When tetragonal Sr₂Pt₃InSn₄ (space group P4̄m2, No. 115) is calculated with r²SCAN, the mean Bader basin volume (Sr) is 19.6 Å³, the mean Bader basin volume (Pt) is 28.5 Å³, the mean Bader basin volume (In) is 23.0 Å³ and the mean Bader basin volume (Sn) is 23.3 Å³.